Calculated properties

Sc5Ga [Cm, No. 8] by DFT (r2SCAN) -> formation energy relative to the convex hull 86 meV per atom, cohesive energy per atom 4.02 eV per atom, total density of states (TDOS) at E_F 0.58 per eV per atom, bare electronic specific heat coefficient γ 8.22 mJ/(mol K²), density 3.56 g/cm³
Ni4Ge3Si [P21/m, No. 11] by DFT (r2SCAN) -> formation energy relative to the convex hull 21 meV per atom, cohesive energy per atom 4.67 eV per atom, total density of states (TDOS) at E_F 0.27 per eV per atom, bare electronic specific heat coefficient γ 5.12 mJ/(mol K²), density 7.71 g/cm³
LaRh3GaB [Cmcm, No. 63] by DFT (r2SCAN) -> formation energy relative to the convex hull 72 meV per atom, cohesive energy per atom 5.62 eV per atom, total density of states (TDOS) at E_F 0.16 per eV per atom, bare electronic specific heat coefficient γ 2.34 mJ/(mol K²), density 8.57 g/cm³
Ir2Sn3 [P63/mmc, No. 194] by DFT (r2SCAN) -> formation energy relative to the convex hull 21 meV per atom, cohesive energy per atom 5.07 eV per atom, total density of states (TDOS) at E_F 0.32 per eV per atom, bare electronic specific heat coefficient γ 3.75 mJ/(mol K²), density 11.92 g/cm³, DFT+SOC formation energy -0.242 eV per atom
YCu4Sn [F-43m, No. 216] by DFT (r2SCAN) -> formation energy relative to the convex hull 142 meV per atom, cohesive energy per atom 4.02 eV per atom, total density of states (TDOS) at E_F 0.58 per eV per atom, bare electronic specific heat coefficient γ 8.16 mJ/(mol K²), density 8.15 g/cm³, DFT+SOC formation energy -0.198 eV per atom
Pd2PtGe2 [Cmc21, No. 36] by DFT (r2SCAN) -> formation energy relative to the convex hull 94 meV per atom, cohesive energy per atom 4.74 eV per atom, total density of states (TDOS) at E_F 0.30 per eV per atom, bare electronic specific heat coefficient γ 3.55 mJ/(mol K²), density 11.5 g/cm³, DFT+SOC formation energy -0.391 eV per atom
Pd3Zn [Pmmn, No. 59] by DFT (r2SCAN) -> formation energy relative to the convex hull 31 meV per atom, cohesive energy per atom 3.77 eV per atom, total density of states (TDOS) at E_F 0.71 per eV per atom, bare electronic specific heat coefficient γ 6.64 mJ/(mol K²), density 10.96 g/cm³
CeRuSnH2 [P63/mmc, No. 194] by DFT (r2SCAN) -> formation energy relative to the convex hull 15 meV per atom, cohesive energy per atom 4.17 eV per atom, total density of states (TDOS) at E_F 0.49 per eV per atom, bare electronic specific heat coefficient γ 5.75 mJ/(mol K²), density 7.85 g/cm³, DFT+SOC formation energy -0.533 eV per atom
NiAgAl2 [P4/mmm, No. 123] by DFT (r2SCAN) -> formation energy relative to the convex hull 76 meV per atom, cohesive energy per atom 4.02 eV per atom, total density of states (TDOS) at E_F 0.23 per eV per atom, bare electronic specific heat coefficient γ 2.20 mJ/(mol K²), density 6.58 g/cm³
Pd3Pt2Cu6 [R-3m, No. 166] by DFT (r2SCAN) -> formation energy relative to the convex hull 37 meV per atom, cohesive energy per atom 4.39 eV per atom, total density of states (TDOS) at E_F 0.41 per eV per atom, bare electronic specific heat coefficient γ 10.8 mJ/(mol K²), density 12.37 g/cm³, DFT+SOC formation energy -0.104 eV per atom
Ti6NiRh [I4/mmm, No. 139] by DFT (r2SCAN) -> formation energy relative to the convex hull 45 meV per atom, cohesive energy per atom 5.08 eV per atom, total density of states (TDOS) at E_F 1.11 per eV per atom, bare electronic specific heat coefficient γ 20.88 mJ/(mol K²), density 6.02 g/cm³
NbSiP [I4/mmm, No. 139] by DFT (r2SCAN) -> formation energy relative to the convex hull 106 meV per atom, cohesive energy per atom 5.46 eV per atom, total density of states (TDOS) at E_F 0.38 per eV per atom, bare electronic specific heat coefficient γ 2.70 mJ/(mol K²), density 5.30 g/cm³
Zr9S2 [I41/amd] by DFT (r2SCAN) -> formation energy relative to the convex hull 0.0 meV per atom, cohesive energy per atom 5.88 eV per atom, total density of states (TDOS) at E_F 0.93 per eV per atom, bare electronic specific heat coefficient γ 24.2 mJ/(mol K²), density 6.35 g/cm³
EuNiB3O7 [Cmme, No. 67] by r²SCAN+U -> formation energy relative to the convex hull 0.0 meV per atom, total density of states (TDOS) at E_F 0.22 per eV per atom, bare electronic specific heat coefficient γ 6.1 mJ/(mol K²), density 5.55 g/cm³
Mg8CuZn2 [C2/m, No. 12] by DFT (r2SCAN) -> formation energy relative to the convex hull 53 meV per atom, cohesive energy per atom 1.89 eV per atom, total density of states (TDOS) at E_F 0.29 per eV per atom, bare electronic specific heat coefficient γ 7.6 mJ/(mol K²), density 3.02 g/cm³
AgMn3(BO3)4 [R32] by r²SCAN+U -> formation energy relative to the convex hull 54 meV per atom, total density of states (TDOS) at E_F 0.10 per eV per atom, bare electronic specific heat coefficient γ 4.6 mJ/(mol K²), density 4.39 g/cm³